{"formula": "Co3Pd", "sg": "Immm", "xc": "EAM (force field)", "unit cell volume [Å³]": 98.12, "number of atoms in the cell": 8}
{"formula": "NiPO2F3", "sg": "Cc", "xc": "r²SCAN+U+rVV10", "unit cell volume [Å³]": 370.7, "number of formula units Z": 4}
{"formula": "CrTiVO6", "sg": "Pc", "xc": "r²SCAN+U", "unit cell volume [Å³]": 182.5, "number of atoms in the cell": 18}
{"formula": "ZrTaC2", "sg": "R-3m", "xc": "DFT-PBEsol", "unit cell volume (hexagonal axes, Z = 3) [Å³]": 140.9}
{"formula": "MoCo2Ni", "sg": "Fmmm", "xc": "DFT (LDA)", "unit cell volume (16 atoms) [Å³]": 176.1}
{"formula": "cubic Cs2AgInCl6", "xc": "rev-vdW-DF2", "unit cell volume (Z = 4) [Å³]": 1150}
{"formula": "BaLi2SnSe4", "sg": "P-42_1m", "xc": "PET-OMat-S (machine-learned potential)", "unit cell volume [Å³]": 491.4, "number of atoms in the cell": 16, "volume per atom [Å³]": 30.71}
{"formula": "Ba(OH)Cl", "sg": "Pnma", "xc": "r²SCAN+rVV10", "unit cell volume [Å³]": 283.7, "number of atoms in the cell": 16}
{"formula": "Y10Ga3Si3", "sg": "P-62m", "xc": "r²SCAN+rVV10", "unit cell volume (Z = 1) [Å³]": 406.2, "volume per atom [Å³]": 25.39}
{"formula": "Sr2IrO4", "sg": "P4/mmm", "xc": "DFT-r2SCAN", "unit cell volume [Å³]": 115.3, "number of atoms in the cell": 7, "volume per atom [Å³]": 16.47}
{"formula": "Mn3Sn2Se2", "sg": "R-3m", "xc": "SCAN", "remark": "doubtful: it relaxed to a cell whose proportions differ from the given one's by over 8%", "unit cell volume (hexagonal axes) [Å³]": 425.2, "number of atoms in the cell": 21}
{"formula": "CsNiPO4·6H2O", "sg": "F-43m", "xc": "r²SCAN+U", "unit cell volume (Z = 4) [Å³]": 999.0}
{"formula": "LaRhCd3", "sg": "Pnma", "xc": "DFT-r2SCAN", "unit cell volume [Å³]": 466.6, "number of formula units Z": 4}
{"formula": "YScAlN3", "sg": "I4mm", "xc": "DFT (LDA)", "unit cell volume (Z = 2) [Å³]": 136.4}
{"formula": "CaPd2Si2", "sg": "I4/mmm", "xc": "DFT-PBEsol", "unit cell volume [Å³]": 170.7, "number of formula units Z": 2}
{"formula": "orthorhombic CsPbBr3", "xc": "DFT-PBE", "unit cell volume (20 atoms) [Å³]": 838.2}
{"formula": "VTaC2", "sg": "P4/mmm", "xc": "DFT-PBE", "unit cell volume (4 atoms) [Å³]": 41.02}
{"formula": "Au2ZnCl4", "sg": "I-4", "xc": "DFT-PBEsol", "unit cell volume [Å³]": 339.5, "number of formula units Z": 2}
{"formula": "CoNi3Si8", "sg": "Cmmm", "xc": "GFN1-xTB (tight binding)", "unit cell volume [Å³]": 349.0, "number of formula units Z": 2}
{"formula": "alpha-ThSi2-type LaGe2", "xc": "DFT-r2SCAN", "unit cell volume (Z = 4) [Å³]": 289.6}
{"formula": "Y2Rh2O7", "sg": "Fd-3m", "xc": "revTPSS", "unit cell volume [Å³]": 1042, "number of atoms in the cell": 88, "volume per atom [Å³]": 11.84}
{"formula": "WMoS2Se2", "sg": "P-6m2", "xc": "r²SCAN+D3(BJ)", "unit cell volume [Å³]": 115.0, "number of atoms in the cell": 6, "volume per atom [Å³]": 19.16}
{"formula": "Na2TeO4", "sg": "Pbcn", "xc": "DFT-r2SCAN", "unit cell volume (Z = 4) [Å³]": 360.9, "volume per atom [Å³]": 12.89}
{"formula": "Ti3TaIn2C2", "sg": "P3m1", "xc": "DFT-r2SCAN", "unit cell volume (8 atoms) [Å³]": 120.6, "volume per atom [Å³]": 15.07}